Calculated properties

Within HSE06+D3, triclinic C₃₄H₅₄S₂ in P1̄ is found to have an a-axis lattice constant of 4.086 Å, a b-axis lattice constant of 5.867 Å, a unit-cell parameter c of 31.10 Å, a crystal density of 1.187 g/cm3 and a mean distance to the closest neighbouring atom of 1.127 Å.
monoclinic TlAgZn₇Be₇S₁₆ in Cm was studied in r2SCANh, where its calculated band gap in the presence of spin-orbit coupling equals 1.62 eV and its ΔE vs. competing phases equals 78 meV/atom.
Within r²SCAN, orthorhombic intermetallic NbRuRhIr in Pmmm is found to have a volume per atom of 15 Å3/atom.
Within AM05, tetragonal intermetallic AgY₄Ga₃ in P4/mmm is found to have a density of states N(E) averaged over approximately E_F ± 0.2 eV of 0.583 states/eV per atom.
Within r2SCAN+rVV10, Ag2TcI6 in R-3 is found to have a formation energy from the elements of -0.2 eV per atom.
Within HSE06, Na2AuBi in Cmcm is found to have a calculated E_g^dir of 0.69 eV, a calculated band gap in the presence of spin-orbit coupling of 0.37 eV and a calculated minimum direct band gap with spin-orbit coupling of 0.41 eV.
The (21-31) surface of Ac6OsO12 in R-3 was studied in r²SCAN, where its surface ionization potential (IP) equals 4.2 eV.
Within PBEsol, Ba4SbBr5 in C2/m is found to have an arithmetic mean of the Voigt and Reuss shear moduli of 7.87 GPa, a modulus of elasticity (Hill average) of 21.10 GPa, a Hill-averaged Poisson ratio of 0.341, a polycrystalline longitudinal sound velocity of 2.669 km s⁻¹ and a transverse elastic wave velocity in the polycrystal of 1.312 km s⁻¹.
The (011̄) facet of triclinic SrRhF₆ (strontium rhodium fluoride) in P1̄ (F termination above F and F, from the bulk band edges) was studied in r²SCAN, where its surface electron affinity χ equals 7.4 eV.
Within r²SCAN, LaSbO4 in C2/c is found to have a vibrational free energy F_vib at T = 50 K of 64 meV/atom, a vibrational free energy F_vib at T = 100 K of 62 meV/atom, a vibrational free energy F_vib at T = 200 K of 53 meV/atom, a vibrational free energy F_vib at T = 298 K of 36 meV/atom, a vibrational free energy F_vib at T = 600 K of -53 meV/atom and a vibrational free energy F_vib at T = 1000 K of -226 meV/atom.
Within r²SCAN, hexagonal Dy₃NiGaS₇ (dysprosium nickel gallium sulfide) in P6₃ is found to have a principal component of the electric field gradient at the nickel site of 1.09 ×10²¹ V/m², a Ni quadrupolar asymmetry parameter η_Q of 0.00, a magnitude of C_Q(Ni) of 4.27 MHz, a highest-frequency Ni NQR line of 2.14 MHz, a principal component of the electric field gradient at the gallium site of -0.30 ×10²¹ V/m² and a Ga quadrupolar asymmetry parameter η_Q of 0.00.
orthorhombic CaVO3 in Pnma was studied in PBEsol+U, where its wavenumber ν̃ of the most intense IR line equals 238 1/cm, its band strength A of the most intense IR absorption equals 1465 km/mol, its combined IR intensity of all vibrational modes equals 9412 km/mol and its highest infrared-active longitudinal optical mode frequency equals 718 1/cm.
Within MS0, Sb on the Sn site (site 1 of 2) in tetragonal intermetallic MoPd₁₂Sn₃ in P4/mmm (1 in 6) is found to have a density of states N(E) averaged over approximately E_F ± 0.4 eV of 0.468 states/eV per atom, a spin polarization near E_F of 21.29 %, a net spin magnetic moment per cell of 2.739 μB and a maximum site-projected spin moment of 1.128 μB.
Within optB88-vdW, monoclinic HfB₂O₅ in P2₁/c is found to have an elastic stiffness coefficient c33 of 438 GPa, an elastic stiffness coefficient c44 of 150 GPa and an elastic stiffness coefficient c66 of 130 GPa.
Within r²SCAN, monoclinic TiP₄ (titanium phosphide) in C2/c is found to have an avg. Bader charge (Ti) of 1.46 e and an avg. Bader charge (P) of -0.36 e.
Within r²SCAN, orthorhombic Y₂NiRh₄B₄ (yttrium nickel rhodium boride) in Fmmm is found to have a bulk elastic modulus of 183 GPa.